Simulation summary

[r2SCAN+rVV10] Br8CdCs6 (Fm-3m): mean Bader charge (Cs) = 0.84 e, mean Bader charge (Cd) = 1.11 e, mean Bader charge (Br) = -0.77 e
[r2SCAN+rVV10] BiNaPb (Cmc21): mean Bader charge (Na) = 0.81 e, mean Bader charge (Pb) = -0.11 e, mean Bader charge (Bi) = -0.70 e
[DFT-r2SCAN] Cd3F12Rb2Zn (R-3m): mean Bader charge (Rb) = 0.94 e, mean Bader charge (Cd) = 1.59 e, mean Bader charge (Zn) = 1.71 e, mean Bader charge (F) = -0.70 e
[DFT-r2SCAN] AgNbSe2 (P63/mmc): mean Bader charge (Ag) = 0.24 e, mean Bader charge (Nb) = 1.37 e, mean Bader charge (Se) = -0.81 e
[r2SCAN+rVV10] C10H10BrClN2OS (P-1): mean Bader charge (Cl) = -0.32 e
[r2SCAN+U] F7KVZr (Pnna): mean Bader charge (K) = 0.92 e, mean Bader charge (Zr) = 2.88 e, mean Bader charge (V) = 1.65 e, mean Bader charge (F) = -0.78 e
[r2SCAN+rVV10] C4H11NO4 (Pca21): mean Bader charge (C) = 0.62 e, mean Bader charge (H) = 0.23 e, mean Bader charge (O) = -0.97 e, mean Bader charge (N) = -1.10 e
[DFT-r2SCAN] CoCuOS (P21/m): mean Bader charge (Cu) = 1.15 e, mean Bader charge (Co) = 0.86 e, mean Bader charge (O) = -1.08 e, mean Bader charge (S) = -0.93 e
[DFT-r2SCAN] Ba2Hf3O8 (C2/m): mean Bader charge (Ba) = 1.62 e, mean Bader charge (Hf) = 2.66 e, mean Bader charge (O) = -1.40 e
[DFT-r2SCAN] Ag3CuSr6 (P21/m): mean Bader charge (Sr) = 1.12 e, mean Bader charge (Cu) = -1.59 e, mean Bader charge (Ag) = -1.71 e
[DFT-r2SCAN] Rh5Ge2Si (Pbam): mean Bader charge (Rh) = -0.44 e, mean Bader charge (Ge) = 0.52 e, mean Bader charge (Si) = 1.18 e
[r2SCAN+rVV10] Br12Pb7S (R-3): mean Bader charge (Pb) = 1.17 e, mean Bader charge (S) = -1.08 e, mean Bader charge (Br) = -0.59 e
[DFT-r2SCAN] VIrGa (P-62m): mean Bader charge (V) = 1.15 e, mean Bader charge (Ir) = -1.42 e, mean Bader charge (Ga) = 0.27 e
[r2SCAN+rVV10] Br8NaSbSn2 (P2/m): mean Bader charge (Na) = 0.88 e, mean Bader charge (Sn) = 1.21 e, mean Bader charge (Sb) = 1.43 e, mean Bader charge (Br) = -0.59 e
[DFT-r2SCAN] AuGa3Ge2Mg3 (P-62m): mean Bader charge (Mg) = 1.61 e, mean Bader charge (Au) = -1.74 e, mean Bader charge (Ga) = 0.07 e, mean Bader charge (Ge) = -1.65 e
[DFT-r2SCAN] Al3OsSc3Si2 (P-62m): mean Bader charge (Sc) = 1.55 e, mean Bader charge (Os) = -4.62 e, mean Bader charge (Al) = 1.64 e, mean Bader charge (Si) = -2.48 e
[r2SCAN+rVV10] C7H15B10CoS2 (P-1): mean Bader charge (Co) = 0.82 e, mean Bader charge (B) = 0.82 e, mean Bader charge (C) = -0.47 e, mean Bader charge (H) = -0.36 e, mean Bader charge (S) = -0.18 e
[r2SCAN+U] Ba3Fe2GdO9 (P3m1): mean Bader charge (Ba) = 1.60 e, mean Bader charge (Gd) = 2.09 e, mean Bader charge (Fe) = 1.95 e, mean Bader charge (O) = -1.20 e
[DFT-r2SCAN] YAcGeO5 (C2/c): mean Bader charge (Y) = 2.25 e, mean Bader charge (Ac) = 2.34 e, mean Bader charge (Ge) = 2.41 e, mean Bader charge (O) = -1.40 e
[r2SCAN+rVV10] C19H14O2S3 (P-1): mean Bader charge (C) = 0.04 e, mean Bader charge (H) = 0.07 e, mean Bader charge (O) = -1.15 e, mean Bader charge (S) = 0.21 e
[r2SCAN+rVV10] C4H16In2N2Sb2Se7 (C2/c): mean Bader charge (N) = -1.10 e, mean Bader charge (H) = 0.17 e, mean Bader charge (In) = 1.12 e, mean Bader charge (Sb) = 0.97 e, mean Bader charge (C) = 0.24 e, mean Bader charge (Se) = -0.81 e
[DFT-r2SCAN] GaLiOS (Pmc21): mean Bader charge (Li) = 0.90 e, mean Bader charge (Ga) = 1.62 e, mean Bader charge (O) = -1.39 e, mean Bader charge (S) = -1.13 e
[DFT-r2SCAN] Sr2Ir2Al (Immm): mean Bader charge (Sr) = 1.29 e, mean Bader charge (Ir) = -2.04 e, mean Bader charge (Al) = 1.51 e
[DFT-r2SCAN] Y3Pd4Zn4 (Immm): mean Bader charge (Y) = 1.74 e, mean Bader charge (Pd) = -1.27 e, mean Bader charge (Zn) = -0.03 e
[DFT-r2SCAN] Pd6ScY (P4/mmm): mean Bader charge (Y) = 1.73 e, mean Bader charge (Sc) = 1.67 e, mean Bader charge (Pd) = -0.57 e
[DFT-r2SCAN] B2CNi2Pr (I4/mmm): mean Bader charge (Pr) = 1.70 e, mean Bader charge (Ni) = -0.13 e, mean Bader charge (B) = 0.47 e, mean Bader charge (C) = -2.37 e
[DFT-r2SCAN] GeNbNi (I4/mmm): mean Bader charge (Nb) = 1.05 e, mean Bader charge (Ni) = -0.27 e, mean Bader charge (Ge) = -0.78 e
[DFT-r2SCAN] As4Pt3Sr2Zn (P-4m2): mean Bader charge (Sr) = 1.44 e, mean Bader charge (Pt) = -0.79 e, mean Bader charge (Zn) = 0.48 e, mean Bader charge (As) = -0.25 e
[DFT-r2SCAN] Sr3AgZn3 (C2/m): mean Bader charge (Sr) = 1.26 e, mean Bader charge (Ag) = -0.96 e, mean Bader charge (Zn) = -0.94 e
[DFT-r2SCAN] CoLa2 (R-3m): mean Bader charge (La) = 0.77 e, mean Bader charge (Co) = -1.53 e
[DFT-r2SCAN] Au3NiY4 (Pmm2): mean Bader charge (Y) = 1.67 e, mean Bader charge (Ni) = -1.43 e, mean Bader charge (Au) = -1.76 e
[DFT-r2SCAN] BiO4Sc (P2/c): mean Bader charge (Bi) = 2.64 e, mean Bader charge (Sc) = 2.15 e, mean Bader charge (O) = -1.20 e